Computed values

[MACE-MPA-0 (machine-learned potential)] Al5BO (C2): volume of the unit cell (Z = 4) = 492.1 Å³, volume per atom = 17.57 Å³
[GGA-PBEsol] CaZn2Al2 (P4/nmm, #129): volume of the unit cell (10 atoms) = 188.6 Å³
[r²SCAN+rVV10] BiBO3 (P21/c, #14): volume of the unit cell (Z = 4) = 256.8 Å³
[r²SCAN] Tl2Ga3P3S3 (Pm, #6): volume of the unit cell = 260.7 Å³, number of atoms in the cell = 11